Computed values

CuZn(110)–tantalum(V) nitride (110) (pseudobrookite structure) interface by r²SCAN+rVV10 (remark: this method failed its lab check) => separation work 1.15 J m⁻², min(W_sep, 2γ_metal) 1.15 J m⁻², equilibrium contact angle 107 degrees
Heusler Pd2TiAl (Fm-3m) by r²SCAN => volume per atom 15.0 Å³ per atom